Computed values

FePt₃ (I4/mmm) by PBEsol (remark: doubtful) → magnetocrystalline anisotropy K per atom (K > 0 for an easy axis) -0.139 meV atom⁻¹, MCA energy density (+ easy axis, − easy plane) -1.551 MJ/m³ [experiment: FePt3 (chemically disordered, Fm-3m): magnetic anisotropy constant 0.006 MJ/m³ (film, uniaxial Ku, disordered by ion irradiation)]